crystal & functional & ideal work of separation [J m-2] & shortest interatomic distance across the interface [Å] & interface dipole Δ [eV] \\
\hline
CuInTe$_2$(110)/SiC(110) (F-43m) interface & r2SCAN+rVV10 & 1.53 & 1.95 & -0.71 \\
Pnma Sb2S3(101) on Amm2 BaTiO3(100), fit 2 & r2SCAN+rVV10 & 0.637 & 2.13 & 1.11 \\